* MoGaO₄ in I4₁md, (110) facet, 4.6 Å thick film: HSE03 net spin moment 0.17 Bohr magnetons per atom
* Sr3SeTe2 in Immm, (100) surface, 9.1 Å film: DFT-HSE06 surface EA 2.15 eV
* InGaO₃ in R3c, biaxially strained by +0.75% in the (0001) plane: DFT-r2SCAN strain energy 1.608 meV per atom, avg. in-plane stress (+ = tension) 3.105 GPa
* TiCr₃Al₂C₂ in P3m1: DFT-r2SCAN density of electronic states at ε_F 0.37 per eV per atom
* Ca2MgSbO6 in P21/c: DFT-r2SCAN modulus of rigidity 58.3 GPa, modulus of elasticity 153 GPa, Poisson ratio (ν) 0.31, ρ_calc 4.47 g cm⁻³, K 133 GPa, universal elastic anisotropy index 0.06
* TaTi₂W₃ in P4/mmm: DFT-PBEsol minimum optical phonon frequency ω_min at the Γ point (imaginary modes negative) 61.96 1/cm, phonon-induced electrical resistivity parallel to the basal plane at 300 K 17.98 μΩ cm, c-axis ρ_e-ph at 300 K 21.75 μΩ cm, λ 1.006, electron MFP at 300 K 3.074 nm
* MgZr₃Co₂ in P4/mmm: DFT-r2SCAN largest sphere-integrated spin magnetic moment 1.57 μ_B
* Tl2HgSe2 in Pbam: N12 Voigt–Reuss–Hill shear modulus 3.68 GPa, Hill-averaged Young's modulus 9.98 GPa, Voigt-Reuss-Hill Poisson ratio ν_VRH 0.356, polycrystalline longitudinal elastic wave velocity v_l 1.443 km s⁻¹, transverse acoustic velocity v_T in polycrystalline form 0.681 km s⁻¹, θ_D^el 71.80 K
* KYSiS₄ in P2₁: DFT-r2SCAN ion-clamped dielectric constant 4.24, ionic contribution to the dielectric constant 5.04, optical refractive index 2.06, birefringence 0.264, sub-bandgap reflectance 0.120, high-frequency polarizability α_∞ 21.5 Å³ per formula unit
* 2H-AlP: r2SCAN0 theoretical minimum direct band gap 4.234 eV [measured: AlP (F-43m): smallest direct gap = 3.62 eV]
* TiAg₃ in P4/nmm: DFT-r2SCAN Re ε_r at 633 nm wavelength -17, imaginary part of the dielectric function at 633 nm 21
* Ti3Ru2Cu in P4/mmm, (101) surface, 8.7 Å film: r2SCAN+SOC density of states N(E) averaged over approximately E_F ± 0.2 eV 0.893 states/eV per atom
* LaNiSi₂ in Cmcm: DFT-r2SCAN unscreened Drude plasma frequency ħω_p 4.33 eV, lowest principal unscreened plasma frequency 3.26 eV, lowest plasmon energy 15.38 eV, opaque-surface solar absorptance α_sol 47 %, visible light transmittance of a 10 nm film 29 %, width of the hyperbolic frequency range 0.00 eV
* LiFe(SeO₃)₂ in I4̄2d: r2SCAN+U largest sphere-integrated spin magnetic moment 4.02 μ_B, average spin splitting within 1 eV below the valence band maximum 0.014 eV, avg. spin splitting (CBM to CBM + 1 eV) 0.003 eV, ΔE (lowest non-altermagnetic order minus lowest altermagnetic order) 3.1 meV per magnetic atom
* LaFeRuGe2 in I-4m2, neutral Ru vacancy, 25-atom cell: PBEsol+DMFT largest local d moment surviving at long times in the paramagnet 1.044 μ_B, max. d-shell μ_inst 2.013 μ_B
* CaB₁₂H₁₂ in C2/c, vacant Ca site (VCa), at the chemical potentials of the host's decomposition phases: r2SCAN with HSE06 band edges (remark: further charges may be stable) formation energy at the VBM for charge state 0 4.22 eV, formation energy at the VBM for charge state -2 9.67 eV
* Ca₃AuGe₃ in C2/m: DFT-r2SCAN density of states at the Fermi level with spin-orbit coupling 0.23 per eV per atom
* In₃ZrCl₇ in Cm: r2SCAN+rVV10 electron effective mass m_e* at 13° from c 1.5 mₑ, electron effective mass along b 3.6 mₑ, electron effective mass at 13° from the normal to the bc plane 6.0 mₑ
* Rh(001)–rutile-type ZnF₂(110) interface: r2SCAN+rVV10 with HSE06 band edges n-SBH 2.18 eV
* YFe2Al2B in P4/mmm: DFT-r2SCAN 4d orbital population per Y atom (occupied states) 2.2, DOS-weighted average of E − E_F over occupied Y 4d states -2.28 eV, 3d orbital population per Fe atom (occupied states) 6.9, DOS-weighted average of E − E_F over occupied Fe 3d states -2.43 eV, 3p orbital population per Al atom (occupied states) 2.3, DOS-weighted average of E − E_F over occupied Al 3p states -2.97 eV
* In3HfF7 in Cm: DFT-r2SCAN main component V_zz of the EFG tensor at Hf 4.50 ×10²¹ V/m², (V_xx − V_yy)/V_zz at the Hf site 0.98, size of the Hf NMR quadrupolar coupling C_Q 366 MHz, maximum hafnium nuclear quadrupole resonance (NQR) frequency 70.4 MHz
* Hf4AlSnC2 in P-6m2: DFT-PBEsol E_form -0.79 eV per atom
* Ti3IrN in Pm-3m: DFT-r2SCAN interband part of Im ε(ω) at a photon energy of 0.5 eV 32, interband part of Im ε(ω) at a photon energy of 0.75 eV 34, interband part of Im ε(ω) at a photon energy of 1 eV 30, interband part of Im ε(ω) at a photon energy of 1.25 eV 26, interband part of Im ε(ω) at a photon energy of 1.5 eV 21, interband part of Im ε(ω) at a photon energy of 2 eV 20
* Au₂O₃(110) (Fdd2) on a Sb₂S₃(101) (Pnma) substrate: r2SCAN+rVV10 shortest film–substrate distance 1.60 Å, interfacial dipole 0.0780 eV
* NiPt6Cu in C2/m: DFT-r2SCAN E_form -0.08 eV per atom
* wolframite-type MgMoO₄ in P2/c, Nb dopant on a Mo site (NbMo): r2SCAN with HSE06 band edges zero-phonon energy for electron capture at a centre of charge 0 2.79 eV
* HfZrO₄ in Pc, complex of a Ga dopant on a Hf site and an Y dopant on a Zr site (GaHf–YZr), alloy in an ordered configuration: DFT-HSE06 (remark: the host may rearrange around Ga_Hf–Y_Zr(+2); the host may rearrange around Ga_Hf(+1); the host may rearrange around Y_Zr(+1)) complex binding energy (energy released on pairing) for Ga(Hf)• + Y(Zr)• → (Ga(Hf)–Y(Zr))•• 1.19 eV
* Cu4TiS4 in I-42m: DFT-r2SCAN n-type DOS effective mass 2.9 mₑ, effective conduction band density of states (300 K) 1.2e+20 cm^-3, CB1–CB2 separation 0.09 eV, hole effective mass m_p* 2.0 mₑ, hole density-of-states effective mass 4.6 mₑ, N_v at 300 K 2.5e+20 cm^-3
* MgAgInSe2S in P1, P1 order with 50% unlike pairs: HSE12s (remark: doubtful: it includes the strain energy of another functional's geometry) energy relative to the Cm ordering -12.20 meV per atom
* Ni₃PdPt in C2/m: DFT-r2SCAN density of electronic states at ε_F 0.92 per eV per atom
* Ba₂SnBiSb in Pmmn: r2SCAN+rVV10 CIELAB lightness L* 73, CIELAB a* -1, b* coordinate in CIELAB colour space 0.00, metric chroma C*_ab 1
* Y₄Rh₃Pd in P4/mmm, neutral vacant Rh site (VRh) (site 2 of 3), 32-atom host supercell: DFT-PBEsol density of states N(E) averaged over approximately E_F ± 0.4 eV 0.549 states/eV per atom